DFT-r2SCAN gives Ta$_{2}$Se (P4/nmm) a superconducting transition temperature for μ* = 0.10 of 10 K and a superconducting transition temperature for μ* = 0.16 of 7.3 K.
DFT-r2SCAN gives In4As3S (I-42m) a superconducting transition temperature for μ* = 0.10 of 0.52 K and a superconducting transition temperature for μ* = 0.16 of 0.00 K.
DFT-r2SCAN gives Sr3Ag2 (R-3) a superconducting transition temperature for μ* = 0.10 of 0.00 K and a superconducting transition temperature for μ* = 0.16 of 0.00 K.
PBEsol + spin-orbit coupling predicts that TaGe2 (P6222) has a superconducting transition temperature for μ* = 0.10 of 2.4 K and a superconducting transition temperature for μ* = 0.16 of 0.76 K.
DFT-r2SCAN gives Sr$_{3}$Ta$_{4}$O$_{12}$ (Im$\bar{3}$) a superconducting transition temperature for μ* = 0.10 of 0.00 K and a superconducting transition temperature for μ* = 0.16 of 0.00 K.
PBEsol + spin-orbit coupling predicts that SrLaPt$_{2}$As$_{2}$ (P$\bar{3}$m1) has a superconducting transition temperature for μ* = 0.10 of 0.11 K and a superconducting transition temperature for μ* = 0.16 of 0.00 K.
PBEsol + spin-orbit coupling gives iridium (Ir) (P6$_{3}$/mmc) a superconducting transition temperature for μ* = 0.10 of 1.7 K and a superconducting transition temperature for μ* = 0.16 of 0.39 K.
PBEsol + spin-orbit coupling gives SrAu$_{5}$ (P6/mmm) a superconducting transition temperature for μ* = 0.10 of 0.15 K and a superconducting transition temperature for μ* = 0.16 of 0.00 K.
PBEsol + spin-orbit coupling gives SrAuIn$_{3}$ (I4mm) a superconducting transition temperature for μ* = 0.10 of 0.51 K and a superconducting transition temperature for μ* = 0.16 of 0.00 K.
DFT-r2SCAN predicts that Sc$_{5}$AsSe$_{4}$ (Immm) has a superconducting transition temperature for μ* = 0.10 of 4.4 K and a superconducting transition temperature for μ* = 0.16 of 2.0 K.
DFT-r2SCAN gives Sr$_{2}$Cu$_{2}$Zn (Immm) a superconducting transition temperature for μ* = 0.10 of 0.38 K and a superconducting transition temperature for μ* = 0.16 of 0.00 K.
DFT-r2SCAN predicts that SrPd2Si2 (I4/mmm) has a superconducting transition temperature for μ* = 0.10 of 3.1 K and a superconducting transition temperature for μ* = 0.16 of 1.2 K.
PBEsol + spin-orbit coupling predicts that ordered Ta$_{0.5}$Nb$_{0.5}$C (P4/mmm) has a superconducting transition temperature for μ* = 0.10 of 12 K and a superconducting transition temperature for μ* = 0.16 of 7.1 K.
DFT-r2SCAN predicts that omega-zirconium (P6/mmm) has a superconducting transition temperature for μ* = 0.10 of 3.0 K and a superconducting transition temperature for μ* = 0.16 of 1.1 K.